DFT results

With r2SCAN hyperfine tensors in a cluster-correlation expansion, we obtain for the NV⁻ center in 3C-SiC with 2.7% ¹³C and 2% ²⁹Si under (+2, +2, +2)% strain a Ramsey time T2* of 0.647 µs and a Hahn-echo time T2 of 1.45 ms.